DFT results

Calculations on CsMgAs (P4/nmm) with PBE yield a unit-cell volume of 194.0 Å³ and a number of atoms in the cell of 6.
With vdW-DF3-opt2, we obtain for RbPSe6 (Pca2_1, #29) a unit cell volume (Z = 4) of 894.1 Å³.
With PBEsol, we obtain for RbScH4 (I-4m2, #119) a unit-cell volume of 188.0 Å³, a number of atoms in the cell of 12 and a volume per atom of 15.66 Å³.
Calculations on Pb5Zr2Ti3O15 (Pmm2, #25) with r2SCANh yield a unit-cell volume (25 atoms) of 340.5 Å³ and a volume per atom of 13.62 Å³.
Calculations on Ni3InH (P6_3/mmc, #194) with PBE yield a unit cell volume (10 atoms) of 108.2 Å³ and a volume per atom of 10.82 Å³.
Calculations on Gd3Ir6In5 (Immm) with PBE+U yield a cell volume V (Z = 2) of 585.5 Å³.
Calculations on HfAlGa2 (P4/mmm, #123) with PBEsol yield a conventional cell volume (Z = 1) of 66.90 Å³.
Calculations on AlNbO4 (P-4m2, #115) with PET-MAD-S 1.6 (machine-learned potential) yield a cell volume V (6 atoms) of 59.25 Å³ and a volume per atom of 9.875 Å³.
Calculations on CeIrPt2B (P4mm, #99) with r2SCAN yield a unit cell volume of 79.45 Å³, a number of atoms in the cell of 5 and a volume per atom of 15.89 Å³.
Calculations on Ca3Sc2O6 (I4/mmm, #139) with PBEsol yield a unit cell volume of 296.8 Å³, a number of atoms in the cell of 22 and a volume per atom of 13.49 Å³.
Calculations on V3Mo5 (P4/mmm, #123) with PBEsol yield a unit cell volume (Z = 1) of 115.1 Å³.
Calculations on hcp Tc (P6_3/mmc, #194) with PBE0 yield a unit-cell volume (2 atoms) of 27.86 Å³.
With r2SCAN+rVV10, we obtain for Hg3PuTe2F6 (C2/m, #12) a unit-cell volume of 464.9 Å³, a number of atoms in the cell of 24 and a volume per atom of 19.37 Å³.
With N12, we obtain for BaGa2B2O7 (R32, #155) a unit cell volume (hexagonal axes, 36 atoms) of 554.7 Å³.
With PBEsol, we obtain for Ta3As2P (Cmcm, #63) a cell volume (Z = 4) of 395.3 Å³ and a volume per atom of 16.47 Å³.
With PBEsol, we obtain for Ti4Te3Se (C2) a unit cell volume of 311.6 Å³ and a number of formula units Z of 2.